We ran r2SCAN+rVV10 on the (10-11) surface of K4HgAs2 in R-3m (ending in K over K and As, from the bulk band edges) and found that its surface ionization potential is 2.40 eV.